{"compound": "LaIrBH", "space_group": "P4/nmm", "method": "r2SCAN meta-GGA", "cell volume (Z = 2) [Å³]": 122.5}
{"compound": "KAgAsCl₆", "space_group": "#5", "method": "optB88-vdW", "cell volume [Å³]": 509.9, "number of atoms in the cell": 18}
{"compound": "Li6Zn2In4Ga8Se12S5", "space_group": "P-3m1", "method": "r2SCAN+rVV10", "cell volume V (37 atoms) [Å³]": 845.8}
{"compound": "HgAl₂Se₂", "space_group": "#12", "method": "DFT (PBEsol)", "conventional cell volume [Å³]": 266.8, "number of atoms in the cell": 10}
{"compound": "Mn₃Fe₂Ni", "space_group": "#25", "method": "DFT (PBEsol)", "remark": "doubtful", "cell volume (Z = 1) [Å³]": 62.62}
{"compound": "Pt₄Cu₅", "space_group": "#139", "method": "r2SCAN meta-GGA", "conventional cell volume (Z = 2) [Å³]": 238.5}
{"compound": "Sc₂In₂BN₅", "space_group": "#160", "method": "r2SCAN meta-GGA", "volume of the unit cell (hexagonal axes) [Å³]": 323.1, "number of atoms in the cell": 30, "volume per atom [Å³]": 10.77}
{"compound": "CsLiCdF4", "space_group": "P4/mmm", "method": "r2SCAN meta-GGA", "unit cell volume [Å³]": 137.8, "number of formula units Z": 1, "volume per atom [Å³]": 19.68}
{"compound": "PtGe₂", "space_group": "#58", "method": "r2SCAN meta-GGA", "unit cell volume (Z = 2) [Å³]": 106.4}
{"compound": "LuAg₂O₄", "space_group": "#88", "method": "r2SCAN meta-GGA", "unit cell volume [Å³]": 342.6, "number of formula units Z": 4}
{"compound": "NaNbO₃", "space_group": "#99", "method": "r2SCAN meta-GGA", "unit cell volume (5 atoms) [Å³]": 62.31, "volume per atom [Å³]": 12.46}
{"compound": "MgZn₃O₄", "space_group": "#156", "method": "DFT (PBE)", "unit-cell volume [Å³]": 98.76, "number of formula units Z": 1}
{"compound": "Ta₂Cr₃Si", "space_group": "#194", "method": "DFT (PBEsol)", "volume of the conventional unit cell (12 atoms) [Å³]": 160.6, "volume per atom [Å³]": 13.38}
{"compound": "Nb2Ni3CdSn3", "space_group": "I-4m2", "method": "r2SCAN meta-GGA", "cell volume V [Å³]": 328.9, "number of formula units Z": 2}
{"compound": "InGe", "space_group": "P63/mmc", "method": "PET-MAD-S 1.6 (machine-learned potential)", "unit cell volume (4 atoms) [Å³]": 96.16}
{"compound": "SrMgHg₂In₂", "space_group": "#164", "method": "DFT (PBEsol)", "cell volume V [Å³]": 152.4, "number of atoms in the cell": 6, "volume per atom [Å³]": 25.40}
{"compound": "Sr₃SnTi₂O₉", "space_group": "#164", "method": "MACE-MPA-0 (machine-learned potential)", "volume of the conventional unit cell [Å³]": 191.1, "number of atoms in the cell": 15}
{"compound": "C₈H₅F", "space_group": "#4", "method": "r2SCAN+rVV10", "unit cell volume [Å³]": 285.3, "number of atoms in the cell": 28}
{"compound": "Mn2Si3O(PO4)6", "space_group": "R-3", "method": "r2SCAN+U", "volume of the unit cell (hexagonal axes) [Å³]": 1351, "number of formula units Z": 3, "volume per atom [Å³]": 12.51}
{"compound": "MoWNi₈", "space_group": "#10", "method": "PET-OMat-S (machine-learned potential)", "unit-cell volume [Å³]": 120.4, "number of formula units Z": 1}
{"compound": "ScAsO3", "space_group": "R3m", "method": "DFT (PBEsol)", "volume of the unit cell (hexagonal axes) [Å³]": 216.1, "number of atoms in the cell": 15}
{"compound": "U₂NiAgSn₂", "space_group": "#187", "method": "SOGGA11", "remark": "doubtful", "volume of the conventional unit cell (6 atoms) [Å³]": 124.5, "volume per atom [Å³]": 20.75}
{"compound": "VPd₃Au₂", "space_group": "#65", "method": "BEEF-vdW", "remark": "not the ground state", "conventional cell volume (12 atoms) [Å³]": 196.5}
{"compound": "RbFeO₂", "space_group": "#166", "method": "r2SCAN+U", "volume of the unit cell (hexagonal axes, Z = 3) [Å³]": 162.5, "volume per atom [Å³]": 13.54}
{"compound": "Sr₄SeTe₃", "space_group": "#65", "method": "r2SCAN+rVV10", "conventional cell volume [Å³]": 565.6, "number of formula units Z": 2}
{"compound": "Rb2TeI6", "space_group": "Fm-3m", "method": "DFT (PBE)", "unit cell volume (36 atoms) [Å³]": 1695}
{"compound": "KTlBr₂", "space_group": "#164", "method": "PET-MAD-S 1.6 (machine-learned potential)", "cell volume V [Å³]": 147.9, "number of atoms in the cell": 4}
{"compound": "MgTi₄N₅", "space_group": "#71", "method": "r2SCAN meta-GGA", "volume of the conventional unit cell (20 atoms) [Å³]": 190.4, "volume per atom [Å³]": 9.520}
{"compound": "ZnGa₂SnN₄", "space_group": "#82", "method": "HSE06 hybrid DFT", "unit cell volume [Å³]": 197.7, "number of atoms in the cell": 16, "volume per atom [Å³]": 12.36}
{"compound": "Mg3ZnS4", "space_group": "Cmmm", "method": "SevenNet-0 (machine-learned potential)", "cell volume V [Å³]": 280.5, "number of atoms in the cell": 16}
{"compound": "Na3Cd3OsO8", "space_group": "R-3m", "method": "r2SCAN meta-GGA", "cell volume V (hexagonal axes) [Å³]": 613.8, "number of formula units Z": 3}
{"compound": "TiAl", "space_group": "#166", "method": "DFT (PBE)", "cell volume (hexagonal axes) [Å³]": 100.8, "number of formula units Z": 3, "volume per atom [Å³]": 16.80}